- IrPdCaO6 in P-31c, temperature: 600 K: r2SCAN upper cut-off frequency enclosing 50% of the integrated spectral thermal conductivity κ(ω) for 100 nm grains 90 cm⁻¹, upper cut-off frequency enclosing 90% of the integrated spectral thermal conductivity κ(ω) for 100 nm grains 174 cm⁻¹